Calculated properties

CaMg2(SO4)3 (P6_3/m, #176), hole carriers; r2SCAN + SOC (remark: The holes are so heavy that they may hop rather than move in bands, which the calculation assumes); (PF/τ)_max (300 K): 5.2 ×10¹⁰ W/(m K² s); (PF/τ)_max (600 K): 5.5 ×10¹⁰ W/(m K² s); (PF/τ)_max (900 K): 5.4 ×10¹⁰ W/(m K² s)